* ZrAu4 in Pnma: r2SCAN meta-GGA energy above hull 0.0 meV/atom, cohesive energy 4.34 eV/atom, states at Fermi level 0.36 per eV per atom, unenhanced Sommerfeld coefficient 4.20 mJ/(mol K²), density 16.16 g/cm³, formation energy with spin-orbit coupling -0.483 eV/atom
* HfNbAu in P4/nmm: r2SCAN meta-GGA energy above hull 9 meV/atom, cohesive energy 5.79 eV/atom, states at Fermi level 0.76 per eV per atom, unenhanced Sommerfeld coefficient 5.40 mJ/(mol K²), density 13.74 g/cm³, formation energy with spin-orbit coupling -0.397 eV/atom
* CaMg<sub>2</sub>Sn<sub>2</sub> in P4/nmm: r2SCAN meta-GGA energy above hull 77 meV/atom, cohesive energy 2.80 eV/atom, states at Fermi level 0.13 per eV per atom, unenhanced Sommerfeld coefficient 1.50 mJ/(mol K²), density 4.04 g/cm³, formation energy with spin-orbit coupling -0.398 eV/atom
* Y<sub>6</sub>AgAu<sub>5</sub> in Cmmm: r2SCAN meta-GGA energy above hull 28 meV/atom, cohesive energy 4.55 eV/atom, states at Fermi level 0.56 per eV per atom, unenhanced Sommerfeld coefficient 16.0 mJ/(mol K²), density 9.72 g/cm³, formation energy with spin-orbit coupling -0.851 eV/atom
* CaAuInAl in Cmc2<sub>1</sub>: r2SCAN meta-GGA energy above hull 44 meV/atom, cohesive energy 3.49 eV/atom, states at Fermi level 0.28 per eV per atom, unenhanced Sommerfeld coefficient 2.60 mJ/(mol K²), density 7.25 g/cm³, formation energy with spin-orbit coupling -0.638 eV/atom
* Mg<sub>2</sub>RhGa<sub>3</sub> in P6<sub>3</sub>/mmc: r2SCAN meta-GGA energy above hull 8 meV/atom, cohesive energy 3.33 eV/atom, states at Fermi level 0.35 per eV per atom, unenhanced Sommerfeld coefficient 4.98 mJ/(mol K²), density 6.10 g/cm³
* AgZn<sub>4</sub>Ga<sub>4</sub> in I4/mmm: r2SCAN meta-GGA energy above hull 117 meV/atom, cohesive energy 2.14 eV/atom, states at Fermi level 0.29 per eV per atom, unenhanced Sommerfeld coefficient 6.12 mJ/(mol K²), density 7.46 g/cm³
* Ag<sub>3</sub>P<sub>2</sub>S<sub>8</sub> in P-3m1: r²SCAN+rVV10 energy above hull 95 meV/atom, cohesive energy 3.29 eV/atom, states at Fermi level 0.20 per eV per atom, unenhanced Sommerfeld coefficient 6.1 mJ/(mol K²), density 3.33 g/cm³
* La<sub>4</sub>As<sub>3</sub>Te in Pmmm: r²SCAN+rVV10 energy above hull 19 meV/atom, cohesive energy 5.44 eV/atom, states at Fermi level 0.28 per eV per atom, unenhanced Sommerfeld coefficient 5.20 mJ/(mol K²), density 6.19 g/cm³, formation energy with spin-orbit coupling -1.865 eV/atom
* Cs<sub>3</sub>Pb<sub>2</sub>Br<sub>9</sub> in P-3m1: r²SCAN+rVV10 energy above hull 25 meV/atom, cohesive energy 2.92 eV/atom, states at Fermi level 0.09 per eV per atom, unenhanced Sommerfeld coefficient 2.8 mJ/(mol K²), density 4.96 g/cm³, formation energy with spin-orbit coupling -1.325 eV/atom
* La<sub>10</sub>Sn<sub>3</sub>Bi<sub>3</sub> in P-62m: r2SCAN meta-GGA energy above hull 3 meV/atom, cohesive energy 4.42 eV/atom, states at Fermi level 0.59 per eV per atom, unenhanced Sommerfeld coefficient 22.4 mJ/(mol K²), density 7.08 g/cm³, formation energy with spin-orbit coupling -0.910 eV/atom
* Ba2IrN in P4/mmm: r²SCAN+rVV10 energy above hull 0.0 meV/atom, cohesive energy 4.82 eV/atom, states at Fermi level 0.75 per eV per atom, unenhanced Sommerfeld coefficient 7.04 mJ/(mol K²), density 6.56 g/cm³, formation energy with spin-orbit coupling -0.604 eV/atom
* Au<sub>7</sub>In<sub>2</sub>Ge<sub>2</sub> in C2/m: r2SCAN meta-GGA energy above hull 47 meV/atom, cohesive energy 3.38 eV/atom, states at Fermi level 0.30 per eV per atom, unenhanced Sommerfeld coefficient 7.7 mJ/(mol K²), density 13.43 g/cm³, formation energy with spin-orbit coupling -0.063 eV/atom
* Ti<sub>2</sub>Ni<sub>3</sub>Cu<sub>2</sub> in C2/m: r2SCAN meta-GGA energy above hull 19 meV/atom, cohesive energy 4.76 eV/atom, states at Fermi level 0.44 per eV per atom, unenhanced Sommerfeld coefficient 7.28 mJ/(mol K²), density 7.81 g/cm³
* Nb<sub>2</sub>Ga in P4<sub>2</sub>/mnm: r2SCAN meta-GGA energy above hull 13 meV/atom, cohesive energy 5.60 eV/atom, states at Fermi level 0.60 per eV per atom, unenhanced Sommerfeld coefficient 4.26 mJ/(mol K²), density 8.42 g/cm³
* YRhGa<sub>3</sub> in Pm-3m: r2SCAN meta-GGA energy above hull 42 meV/atom, cohesive energy 4.38 eV/atom, states at Fermi level 0.44 per eV per atom, unenhanced Sommerfeld coefficient 5.15 mJ/(mol K²), density 7.66 g/cm³
* La<sub>2</sub>Pd<sub>4</sub>InSn in P-3m1: r2SCAN meta-GGA energy above hull 16 meV/atom, cohesive energy 4.60 eV/atom, states at Fermi level 0.52 per eV per atom, unenhanced Sommerfeld coefficient 9.84 mJ/(mol K²), density 8.80 g/cm³, formation energy with spin-orbit coupling -0.861 eV/atom
* Cr<sub>3</sub>MnB<sub>4</sub> in Pmm2: r2SCAN meta-GGA energy above hull 14 meV/atom, cohesive energy 5.23 eV/atom, states at Fermi level 0.48 per eV per atom, unenhanced Sommerfeld coefficient 9.04 mJ/(mol K²), density 6.35 g/cm³
* Sc<sub>2</sub>CuZn<sub>2</sub> in C2/m: r2SCAN meta-GGA energy above hull 76 meV/atom, cohesive energy 3.27 eV/atom, states at Fermi level 0.71 per eV per atom, unenhanced Sommerfeld coefficient 8.30 mJ/(mol K²), density 5.39 g/cm³
* Ac<sub>3</sub>PN<sub>5</sub> in I4/mcm: r2SCAN meta-GGA energy above hull 0.0 meV/atom, cohesive energy 5.51 eV/atom, states at Fermi level 0.30 per eV per atom, unenhanced Sommerfeld coefficient 6.39 mJ/(mol K²), density 9.09 g/cm³, formation energy with spin-orbit coupling -1.302 eV/atom
* Y<sub>2</sub>MgSe<sub>3</sub> in I4/mmm: r2SCAN meta-GGA energy above hull 68 meV/atom, cohesive energy 4.72 eV/atom, states at Fermi level 0.28 per eV per atom, unenhanced Sommerfeld coefficient 3.90 mJ/(mol K²), density 5.29 g/cm³
* Sc3Hf2Co2 in C2/m: r2SCAN meta-GGA energy above hull 105 meV/atom, cohesive energy 5.03 eV/atom, states at Fermi level 0.79 per eV per atom, unenhanced Sommerfeld coefficient 13.02 mJ/(mol K²), density 7.53 g/cm³, formation energy with spin-orbit coupling -0.134 eV/atom
* YPdAg2 in Cmcm: r2SCAN meta-GGA energy above hull 60 meV/atom, cohesive energy 3.92 eV/atom, states at Fermi level 0.38 per eV per atom, unenhanced Sommerfeld coefficient 3.56 mJ/(mol K²), density 8.53 g/cm³
* UZrS<sub>4</sub> in C2/m: r²SCAN+rVV10 energy above hull 76 meV/atom, cohesive energy 5.77 eV/atom, states at Fermi level 0.33 per eV per atom, unenhanced Sommerfeld coefficient 4.62 mJ/(mol K²), density 5.02 g/cm³, formation energy with spin-orbit coupling -1.727 eV/atom
* La<sub>12</sub>Ni<sub>2</sub>Ir<sub>5</sub> in C2/m: r2SCAN meta-GGA energy above hull 37 meV/atom, cohesive energy 5.41 eV/atom, states at Fermi level 0.79 per eV per atom, unenhanced Sommerfeld coefficient 35.3 mJ/(mol K²), density 8.23 g/cm³, formation energy with spin-orbit coupling -0.543 eV/atom
* LaYRh<sub>2</sub> in P4/mmm: r2SCAN meta-GGA energy above hull 95 meV/atom, cohesive energy 5.48 eV/atom, states at Fermi level 0.53 per eV per atom, unenhanced Sommerfeld coefficient 5.00 mJ/(mol K²), density 8.41 g/cm³
* BaCuIn<sub>4</sub> in Cmcm: r2SCAN meta-GGA energy above hull 79 meV/atom, cohesive energy 2.94 eV/atom, states at Fermi level 0.33 per eV per atom, unenhanced Sommerfeld coefficient 4.62 mJ/(mol K²), density 7.11 g/cm³
* RbCe2Se3 in P63/mmc: r²SCAN+rVV10 energy above hull 15 meV/atom, cohesive energy 4.98 eV/atom, states at Fermi level 0.40 per eV per atom, unenhanced Sommerfeld coefficient 5.64 mJ/(mol K²), density 5.42 g/cm³
* Pd2Cu5Zn in Pbam: r2SCAN meta-GGA energy above hull 16 meV/atom, cohesive energy 3.84 eV/atom, states at Fermi level 0.22 per eV per atom, unenhanced Sommerfeld coefficient 4.16 mJ/(mol K²), density 9.84 g/cm³
* Y<sub>5</sub>Au<sub>4</sub>In in P4/mmm: r2SCAN meta-GGA energy above hull 37 meV/atom, cohesive energy 4.52 eV/atom, states at Fermi level 0.58 per eV per atom, unenhanced Sommerfeld coefficient 13.6 mJ/(mol K²), density 9.41 g/cm³, formation energy with spin-orbit coupling -0.877 eV/atom
* RbPdSe in C2/m: r²SCAN+rVV10 energy above hull 82 meV/atom, cohesive energy 3.45 eV/atom, states at Fermi level 0.25 per eV per atom, unenhanced Sommerfeld coefficient 1.80 mJ/(mol K²), density 5.26 g/cm³
* Sr<sub>2</sub>Pd<sub>3</sub>Sn in R-3m: r2SCAN meta-GGA energy above hull 16 meV/atom, cohesive energy 3.92 eV/atom, states at Fermi level 0.40 per eV per atom, unenhanced Sommerfeld coefficient 5.58 mJ/(mol K²), density 7.71 g/cm³, formation energy with spin-orbit coupling -0.721 eV/atom